Calculated properties

| Formula | Symmetry | Theory | DOS near EF (about ±0.4 eV) [states/eV per atom] |
|---|---|---|---|
| Ti3Pd5 | P4/mmm | DFT (LDA) | 0.806 |